Computed values

| Formula | Symmetry | Method | Result |
|---|---|---|---|
| Au2Cd2Pb | I4/mmm | DFT-r2SCAN | unit cell volume (Z = 2) 218.0 Å³; volume per atom 21.80 Å³ |
| Hf3MoCN3 | Pm-3m | MACE-MPA-0 (machine-learned potential) | unit cell volume 92.06 Å³; number of formula units Z 1; volume per atom 11.51 Å³ |
| AgCuO₂ | Pmna, #53 | DFT-PBEsol | unit cell volume 98.50 Å³; number of atoms in the cell 8 |
| chalcopyrite BeSiAs₂ | - | DFT-r2SCAN | unit cell volume (16 atoms) 302.9 Å³ |
| BAl₇N₈ | P3m1, #156 | DFT-PBEsol | unit cell volume 158.9 Å³; number of atoms in the cell 16; volume per atom 9.933 Å³ |
| Cu5AlSi | Cmcm | DFT-r2SCAN | unit cell volume 348.0 Å³; number of formula units Z 4 |
| LaZnGa | Ima2, #46 | DFT-PBEsol | unit cell volume (Z = 4) 259.7 Å³; volume per atom 21.64 Å³ |
| Fe₂(NH₃)₂O₃ | P-1, #2 | r2SCAN+rVV10 | unit cell volume (Z = 1) 126.6 Å³ |
| NaLaZnCd₃P₄ | Pm, #6 | DFT-PBEsol | unit cell volume (10 atoms) 215.9 Å³ |
| GaZr₂(PO₄)₃ | R-3c, #167 | DFT-r2SCAN | unit cell volume (hexagonal axes, Z = 6) 1595 Å³ |
| PaWB₂ | Pnma, #62 | DFT-r2SCAN | unit cell volume (Z = 4) 211.7 Å³; volume per atom 13.23 Å³ |
| Cd₄ZnSe₅ | I-4, #82 | MACE-MPA-0 (machine-learned potential) | unit cell volume 576.1 Å³; number of formula units Z 2 |
| ordered Si₀.₅Sn₀.₅ | P-3m1, #164 | DFT-r2SCAN | unit cell volume 217.1 Å³; number of atoms in the cell 8; volume per atom 27.14 Å³ |
| TlGa₇Br₈Cl₈ | P1, #1 | rev-vdW-DF2 | unit cell volume 725.0 Å³; number of formula units Z 1; volume per atom 30.21 Å³ |
| Li₂TiN₂ | P4₂/nmc, #137 | DFT-r2SCAN | unit cell volume (Z = 2) 100.8 Å³ |
| Sr2ZnIrO6 | I4/m | DFT-r2SCAN | unit cell volume (Z = 2) 247.4 Å³ |
| MgPd₂Sb | Fm-3m, #225 | DFT-r2SCAN | unit cell volume 273.4 Å³; number of atoms in the cell 16; volume per atom 17.09 Å³ |
| YCu3P | I4mm | HSEsol+SOC | unit cell volume 150.3 Å³; number of formula units Z 2 |
| RbLaSSe | R3m, #160 | DFT-PBEsol | unit cell volume (hexagonal axes, Z = 3) 375.9 Å³ |
| BaPdS₃ | P6₃/mmc, #194 | optB86b-vdW | unit cell volume (10 atoms) 225.9 Å³; volume per atom 22.59 Å³ |
| ordered Hf₀.₅Ti₀.₅Nb | F-43m, #216 | DFT-r2SCAN | unit cell volume (16 atoms) 303.4 Å³ |
| PtSe₂ | P-3m1, #164 | MS2 | unit cell volume (3 atoms) 70.74 Å³ |
| Sn₂Zn₂SeTe₃ | Cmmm, #65 | PET-OMAD-S (machine-learned potential) | unit cell volume 410.3 Å³; number of formula units Z 2 |
| RbKTeSe₂ | Cm, #8 | DFT-HSE06 | unit cell volume (Z = 2) 354.9 Å³ |